GGA-PBEsol gives CaC2-I [I4/mmm] a unit-cell volume (Z = 2) of 92.84 Å³.

r²SCAN predicts that Cs3NbO2(O2)2 [P-42m, No. 111] has a cell volume V (20 atoms) of 440.4 Å³.

r2SCAN+SOC gives TiMo2NbC4 [Pmm2, No. 25] a cell volume V (Z = 1) of 83.95 Å³.

r2SCAN+rVV10 gives KSbF5 [P1, No. 1] a unit-cell volume (28 atoms) of 449.4 Å³.

GGA-PBEsol gives NiAs-type CrTe a cell volume V of 83.49 Å³ and a number of formula units Z of 2.

HSE gives SrLaPd2As2 [Imm2, No. 44] a unit-cell volume (24 atoms) of 549.2 Å³ and a volume per atom of 22.88 Å³.

GGA-PBEsol predicts that Co5Ru4 [I4/mmm, No. 139] has a unit cell volume (Z = 2) of 207.3 Å³.

rev-vdW-DF2 predicts that Fe3Al [Fm-3m, No. 225] has a unit cell volume (Z = 4) of 185.3 Å³.